| crystal | symmetry | theory | result |
|---|---|---|---|
| Na$_{2}$O$_{8}$Si$_{3}$Zn | P2$_{1}$, #4 | r²SCAN | unit cell volume 353.9 Å³; number of atoms in the cell 28; volume per atom 12.64 Å³ |
| Co$_{7}$NiTi$_{4}$ | P2/m, #10 | PBEsol | unit cell volume 141.2 Å³; number of atoms in the cell 12 |
| Fe2P-type GePt$_{2}$ | - | SevenNet-0 (machine-learned potential) | cell volume 142.9 Å³; number of formula units Z 3 |
| RbAu3Ge | R3m | HSE06 | volume of the unit cell (hexagonal axes) 374.8 Å³; number of atoms in the cell 15 |
| aluminium orthovanadate | P$\bar{4}$2$_{1}$m, #113 | PBE | cell volume V 118.9 Å³; number of atoms in the cell 12 |
| hexagonal moly disilicide | - | PBEsol | cell volume (9 atoms) 118.8 Å³ |
| rock-salt lead monoselenide | Fm$\bar{3}$m, #225 | BLYP | cell volume 257.0 Å³; number of atoms in the cell 8 |
| Ti4AlN2S | P-6m2 | MACE-MPA-0 (machine-learned potential) | cell volume (Z = 1) 101.4 Å³; volume per atom 12.68 Å³ |
| Ru$_{2}$ZnZr | Fm$\bar{3}$m, #225 | r²SCAN | cell volume V 244.3 Å³; number of atoms in the cell 16 |
| Ag$_{2}$O$_{4}$Zn | I4$_{1}$/a, #88 | r²SCAN | volume of the unit cell (Z = 4) 324.0 Å³; volume per atom 11.57 Å³ |
| tetraarsenic triselenide | R$\bar{3}$m, #166 | vdW-DF3-opt1 | unit-cell volume (hexagonal axes, Z = 3) 469.8 Å³ |
| Sb$_{4}$Sc$_{5}$Se | Immm, #71 | r²SCAN | cell volume (20 atoms) 488.8 Å³ |
| VW | Pm$\bar{3}$m, #221 | PBE | unit cell volume (2 atoms) 29.21 Å³ |
| KLi$_{3}$Nb$_{4}$O$_{12}$ | R3, #146 | r2SCAN+rVV10 | volume of the unit cell (hexagonal axes) 661.2 Å³; number of formula units Z 3; volume per atom 11.02 Å³ |
| GeSi | P3m1, #156 | MACE-MPA-0 (machine-learned potential) | cell volume V (8 atoms) 175.0 Å³; volume per atom 21.87 Å³ |
| BaC$_{3}$Mg$_{2}$Y$_{2}$ | P$\bar{1}$, #2 | r²SCAN | cell volume V 1849 Å³; number of formula units Z 10 |
| B2 indium(II) telluride | - | PBE+D3(BJ) | cell volume V 54.96 Å³; number of atoms in the cell 2 |
| C$_{2}$CsO$_{4}$Rb | Pnma, #62 | r2SCAN+rVV10 | volume of the unit cell 537.9 Å³; number of formula units Z 4; volume per atom 16.81 Å³ |
| Li$_{2}$Pd | P6/mmm, #191 | r²SCAN | unit cell volume (Z = 1) 41.46 Å³; volume per atom 13.82 Å³ |
| BaBiSbZn | I4/mmm, #139 | r²SCAN | volume of the unit cell 503.2 Å³; number of atoms in the cell 16 |
| Ni2In-type dirubidium sulfide | P6$_{3}$/mmc, #194 | r²SCAN | unit-cell volume (Z = 2) 196.3 Å³; volume per atom 32.71 Å³ |
| TaRuNi2 | P4/mmm | RPBE | volume of the conventional unit cell 53.83 Å³; number of formula units Z 1; volume per atom 13.46 Å³ |
| O$_{4}$SiZr | P$\bar{4}$m2, #115 | SevenNet-0 (machine-learned potential) | unit cell volume (6 atoms) 62.93 Å³ |
| Cu$_{3}$Te$_{4}$Ti | P$\bar{4}$3m, #215 | r²SCAN | unit cell volume 208.0 Å³; number of atoms in the cell 8; volume per atom 26.00 Å³ |